## GaAlSb$_{2}$ (space group I$\bar{4}$2d), antimony vacancy, optimal growth conditions for forming the defect
r2SCAN+rVV10 with HSE06 band edges results
ΔH$_{f}$ (E$_{F}$ = E$_{VBM}$ + E$_{g}$/2): 2.83 eV

## Sc$_{2}$NbRh$_{5}$ (space group Pbam)
DFT (r2SCAN) results
bare plasma frequency ω$_{pl}$: 3.25 eV
rms electron group velocity at E$_{F}$: 3.53 ×10⁵ m/s
ρ·λ: 17.7 ×10⁻¹⁶ Ω m²
lowest free-carrier plasma energy: 2.80 eV
highest plasma frequency ω$_{p}$ in any direction: 3.50 eV
resistivity scaling figure of merit ρλ for the best axis: 15.5 ×10⁻¹⁶ Ω m²